Computed values

r²SCAN+rVV10 predicts that CsRbTlCl<sub>3</sub> (space group P2<sub>1</sub>/m) has a distance between the nearest thallium and chlorine atoms of 3.04 Å, a distance between the nearest rubidium and chlorine atoms of 3.24 Å and a distance between the nearest cesium and chlorine atoms of 3.45 Å.